Simulation summary

* CsKBaCdBi2 in Pmc21: r2SCAN+rVV10 shortest Cd–Bi bond length 3.08 Å, shortest K–Bi bond length 3.49 Å, shortest Ba–Bi bond length 3.55 Å, shortest Cs–Bi bond length 3.64 Å
* NaPuO2 in C2/c, No. 15: DFT (r2SCAN) shortest Pu–O bond length 2.37 Å, shortest Na–O bond length 2.44 Å
* MgCd2P2 in P-3m1: DFT (r2SCAN) shortest Cd–P bond length 2.61 Å, shortest Mg–P bond length 2.84 Å
* Co2P5O16 in P2/c: r2SCAN+U shortest P–O bond length 1.49 Å, shortest Co–O bond length 1.87 Å
* KEr2CuSe4 in Cmcm, No. 63: DFT (r2SCAN) shortest Cu–Se bond length 2.43 Å, shortest Er–Se bond length 2.80 Å, shortest K–Se bond length 3.19 Å
* Mg4NiCu in P6222: DFT (r2SCAN) shortest Ni–Cu bond length 2.58 Å, shortest Mg–Ni bond length 2.66 Å
* LaCu2Zn2 in I4/mmm: DFT (r2SCAN) shortest Cu–Zn bond length 2.46 Å, shortest La–Cu bond length 3.19 Å
* Ni8GaSb2 in C2/m, No. 12: DFT (r2SCAN) closest Ni–Ni contact distance 2.41 Å, shortest Ni–Ga bond length 2.44 Å, shortest Ni–Sb bond length 2.46 Å